Simulation summary

We ran r2SCAN+rVV10 on Cd5CsCl11 (C2/m) and found that its calculated E_gap is 3.6 eV.

When amorphous Li2O–GeO2 (30 mol% Li2O, 70 mol% GeO2) is calculated with r2SCAN+rVV10 (remark: a learned potential made the glass), the ρ is 3.74 g/cm3.

We ran r²SCAN on Pd4CoTi5 (Pmm2) and found that its electronic density of states at the Fermi level N(EF) is 0.90 per eV per atom.

We ran TM on Cd2SiGeN4 (I-4) ((3+3) SL) and found that its electron effective mass m* is 0.21 mₑ.

We ran r²SCAN on Cu6Hg3As4S12 (R3) and found that its single-crystal elastic constant C15 is 5.8 GPa.

We ran r²SCAN on SrGeS2 (R-3m) (remark: doubtful) and found that its hole conductivity effective mass (directional harmonic mean) is 0.526 mₑ.

When I4/mmm MoSi2(001) on top of I4/mcm Ba3SiO5(001) is calculated with r2SCAN+rVV10 (remark: this method failed a lab check: work of separation), the ideal work of separation (W_sep) is 1.51 J m-2.

When P-3m1 La2O3(0001) on top of Fd-3m Si(111) is calculated with r2SCAN+rVV10, the shortest film–substrate distance is 1.69 Å.